Computed values

NaScSe2 (space group P-3m1); GGA-PBEsol; volume of the unit cell (4 atoms) 90.77 Å³; volume per atom 22.69 Å³
AtTe2Tl5 (space group I4/mcm, #140); r²SCAN+rVV10; volume of the unit cell (32 atoms) 1116 Å³
BiBr3La2O3 (space group Pmmn, #59); r2SCAN meta-GGA; volume of the unit cell (Z = 2) 400.1 Å³
TiCu2 (space group Cmcm); r2SCAN meta-GGA; volume of the unit cell (Z = 4) 156.7 Å³
SiSn (space group R3m, #160); r2SCAN meta-GGA; volume of the unit cell (hexagonal axes) 1143 Å³; number of formula units Z 21
MgZrNi2 (space group Amm2); vdW-DF-cx; volume of the unit cell (8 atoms) 125.2 Å³; volume per atom 15.65 Å³
O2Sr (space group Cmcm, #63); HSE06 hybrid DFT; volume of the unit cell (Z = 4) 208.3 Å³
Mo3Se6TaTe2 (space group P2/m, #10); rVV10; volume of the unit cell (Z = 1) 276.4 Å³
LuSc3C2F4 (space group Cm); r²SCAN+D3(BJ); volume of the unit cell 267.6 Å³; number of formula units Z 2; volume per atom 13.38 Å³
As2LaPd2 (space group I4/mmm, #139); r2SCAN meta-GGA; volume of the unit cell 195.8 Å³; number of atoms in the cell 10
Li2HgBr4 (space group Fmm2); GGA-PBEsol; volume of the unit cell 795.7 Å³; number of formula units Z 4
LiPt7 (space group Fm-3m, #225); r2SCAN meta-GGA; volume of the unit cell 474.5 Å³; number of formula units Z 4; volume per atom 14.83 Å³
Cl2Mo5O14 (space group Pc, #7); r²SCAN+rVV10; volume of the unit cell (42 atoms) 627.5 Å³
Mg2O6TiZr (space group P4/mmm, #123); MACE-MPA-0 (machine-learned potential); volume of the unit cell 129.4 Å³; number of formula units Z 1
Rb2LiCdF6 (space group Fm-3m); optB88-vdW; volume of the unit cell (Z = 4) 609.0 Å³; volume per atom 15.22 Å³
Co3Mg4RhSi2 (space group Amm2, #38); r2SCAN meta-GGA; volume of the unit cell (Z = 2) 290.0 Å³; volume per atom 14.50 Å³
Cr2O3 (space group Pccn, #56); r²SCAN+U; volume of the unit cell (Z = 4) 193.4 Å³
Sb2TeZn (space group R3m, #160); rVV10; volume of the unit cell (hexagonal axes, 12 atoms) 392.6 Å³
Te3Tl2 (space group C2/c, #15); r²SCAN+rVV10; volume of the unit cell 667.2 Å³; number of atoms in the cell 20
Au2Hf (space group I4/mmm, #139); LAK; volume of the unit cell 114.8 Å³; number of atoms in the cell 6
CaPtZn2 (space group P4/mmm, #123); GGA-PBEsol; volume of the unit cell 69.79 Å³; number of formula units Z 1
Li8NS (space group Pm-3m, #221); r2SCAN meta-GGA; volume of the unit cell (10 atoms) 148.8 Å³
Mg4Hg2Te5S (space group P1); r2SCAN meta-GGA; volume of the unit cell 388.9 Å³; number of atoms in the cell 12; volume per atom 32.40 Å³
Ge3N8Si3 (space group P-6, #174); MACE-MPA-0+D3(BJ) (machine-learned potential); volume of the unit cell 159.3 Å³; number of formula units Z 1; volume per atom 11.38 Å³
Hf2InW (space group P4/mmm, #123); optB86b-vdW; volume of the unit cell (4 atoms) 79.17 Å³; volume per atom 19.79 Å³
Ba3OSSe3Si (space group Cm, #8); DFT-LDA; volume of the unit cell 503.8 Å³; number of formula units Z 2; volume per atom 27.99 Å³
GaSbTi (space group Fdd2, #43); GGA-PBEsol; volume of the unit cell 430.6 Å³; number of formula units Z 8
FeSi-type OsSi (space group P213, #198); PBE+D3; volume of the unit cell (Z = 4) 106.5 Å³; volume per atom 13.31 Å³
Ni2PtSe6 (space group R-3, #148); r²SCAN+rVV10; volume of the unit cell (hexagonal axes) 511.5 Å³; number of atoms in the cell 27
AsGaInSb (space group P3m1, #156); PET-OMat-S (machine-learned potential); volume of the unit cell 120.8 Å³; number of formula units Z 1; volume per atom 30.21 Å³
In4AlP3As2 (space group R3m); GFN1-xTB (tight binding); volume of the unit cell (hexagonal axes) 766.0 Å³; number of atoms in the cell 30
NiAs-type MgTe (space group P63/mmc, #194); DFT-LDA; volume of the unit cell 99.93 Å³; number of formula units Z 2; volume per atom 24.98 Å³